Simulation summary

SnO (space group Cmc21, orthorhombic); rev-vdW-DF2; unit cell volume 288.0 Å³; number of formula units Z 8
RbAu3Sn (space group R3m); SevenNet-0 (machine-learned potential); unit cell volume (hexagonal axes) 443.5 Å³; number of formula units Z 3
BaGaAlTe4 (space group I222); MACE-MPA-0 (machine-learned potential); unit cell volume (14 atoms) 515.9 Å³
tetradymite-type Sb2Te2Se; rev-vdW-DF2; unit cell volume (hexagonal axes) 463.6 Å³; number of atoms in the cell 15